formula, space group, system, theory, maximum power factor per unit relaxation time (PF/τ) at room temperature [×10¹⁰ W/(m K² s)], maximum power factor per unit relaxation time (PF/τ) at 600 K [×10¹⁰ W/(m K² s)], maximum power factor per unit relaxation time (PF/τ) at 900 K [×10¹⁰ W/(m K² s)]
AsO6SrTa, #149, electron transport, HSE06+SOC, 3.9, 11, 19